Calculated properties

Compound; Space group; Theory; Remark; ΔEf [eV/atom]; measured
Ti-Ni-Pt compound TiNi2Pt; Fm-3m, no. 225; SevenNet-0 (machine-learned potential); -; -0.54; -
Cl3 P1; P-1, no. 2; r2SCAN+D4; -; -0.85; -
SrPa2O6 (strontium protactinium oxide); P63/mcm, no. 193; r²SCAN; -; -3.66; -
Cs1 N1 O2; Amm2, no. 38; r2SCAN+rVV10; -; -1.03; Cs1 N1 O2 (Pm-3m): formation enthalpy = -85 kcal/mol, or -0.921 eV/atom (298 K)
Ga1 H2 N1 Te4; P1, no. 1; HSE06+D3; -; -0.25; -
AgAuSn; R3m; GGA-PBEsol; -; 0.01; -
Be-Al-Rh compound BeAl2Rh3; P-3m1, no. 164; DFT-LDA; -; -0.97; -
NbAlC2; P3m1; GGA-PBE; doubtful: it includes the strain energy of another functional's geometry; 0.00; -
Mg-Zr compound MgZr; Pm-3m, no. 221; r²SCAN; -; 0.08; -
LiCuSnF6 (lithium copper tin fluoride); R3, no. 146; r²SCAN; -; -2.44; -
La1 Nd1 S1 Si1; I-4m2, no. 119; r2SCAN+rVV10; -; -1.62; -
TaNbN (tantalum niobium nitride); P4/nmm, no. 129; PET-OMAD-S (machine-learned potential); -; -0.86; -
RhF4 (rhodium fluoride); Fdd2, no. 43; r²SCAN; -; -1.65; -
Y-Th-Au compound YTh6Au3; P63mc, no. 186; r²SCAN; -; -0.40; -
CrVMo2O6 (chromium vanadium molybdenum oxide); R3, no. 146; r2SCAN+U; -; -2.17; -
LaPd7B2 (lanthanum palladium boride); P-6m2, no. 187; r²SCAN; -; -0.31; -